{"compound": "Na2Pt", "space_group": "P63/mmc", "method": "MACE-MPA-0 (machine-learned potential)", "volume of the unit cell [Å³]": 128.9, "number of formula units Z": 2, "volume per atom [Å³]": 21.48}
{"compound": "Zr6CuAu", "space_group": "Pm-3", "method": "r²SCAN", "unit-cell volume (Z = 1) [Å³]": 164.2}
{"compound": "CaAuSb", "space_group": "P6_3mc", "method": "r²SCAN", "cell volume V [Å³]": 150.7, "number of formula units Z": 2}
{"compound": "La4SnSbTe2", "space_group": "P2/m", "method": "r2SCAN+rVV10", "volume of the conventional unit cell (Z = 1) [Å³]": 277.1}
{"compound": "RuIrO3", "space_group": "Pm", "method": "r²SCAN", "unit-cell volume [Å³]": 333.0, "number of formula units Z": 6}
{"compound": "silver tantalate", "space_group": "Pm-3m", "method": "DFT-LDA", "unit cell volume (5 atoms) [Å³]": 60.59, "volume per atom [Å³]": 12.12}
{"compound": "WMo", "space_group": "Ama2", "method": "EAM (force field)", "unit cell volume [Å³]": 264.7, "number of formula units Z": 8, "volume per atom [Å³]": 16.55}
{"compound": "manganese aluminum", "space_group": "Pm-3m", "method": "SCAN", "cell volume V [Å³]": 27.26, "number of atoms in the cell": 2}
{"compound": "Ti3Si", "space_group": "I-4", "method": "r²SCAN", "unit cell volume (Z = 8) [Å³]": 520.6}
{"compound": "W2Mo4AlGa", "space_group": "P1", "method": "r²SCAN", "unit cell volume [Å³]": 364.3, "number of formula units Z": 3, "volume per atom [Å³]": 15.18}
{"compound": "BaSrZrTaO6", "space_group": "F-43m", "method": "r²SCAN", "unit cell volume [Å³]": 559.5, "number of atoms in the cell": 40}
{"compound": "Zr2Si3", "space_group": "Fdd2", "method": "GGA-PBEsol", "unit cell volume (40 atoms) [Å³]": 647.0, "volume per atom [Å³]": 16.18}
{"compound": "CrCoSeTe", "space_group": "P3m1", "method": "MACE-MPA-0 (machine-learned potential)", "unit-cell volume (4 atoms) [Å³]": 73.06}
{"compound": "PbGe2Si2", "space_group": "R3m", "method": "HSE", "unit cell volume (hexagonal axes, Z = 6) [Å³]": 743.2}
{"compound": "TlGaF4", "space_group": "C2/c", "method": "r2SCAN+rVV10", "cell volume (Z = 4) [Å³]": 337.7}
{"compound": "BaCO2", "space_group": "Imm2", "method": "r²SCAN", "cell volume [Å³]": 149.7, "number of formula units Z": 2}